NaLi(BF4)2 (P2_1/c) by r2SCAN0 -> magnetic moment 0.00 μB/formula unit